Simulation summary

1. hexagonal Sc₃RuGa₂Al₃ (P6̄2m): HSE06 cell volume V 158.7 Å³, number of atoms in the cell 9
2. Y2GeMoO8 (I-4): r2SCAN unit cell volume 286.3 Å³, number of formula units Z 2, volume per atom 11.93 Å³
3. periclase (magnesia): HSE06 volume of the unit cell 74.16 Å³, number of formula units Z 4, volume per atom 9.270 Å³
4. arsenopyrite-type FeAsTe: HSEsol volume of the conventional unit cell (12 atoms) 204.9 Å³